With r²SCAN, we obtain for the 151Eu Mössbauer resonance in EuVO₂(SeO₃)₂ (P-1) an average Mössbauer isomer shift (IS) referenced to EuF₃ of 0.6 mm/s.

Calculations on the 151Eu Mössbauer spectrum of Eu3FeO6 (Cmc21) with r²SCAN yield an average Mössbauer isomer shift (IS) referenced to EuF₃ of 1.5 mm/s.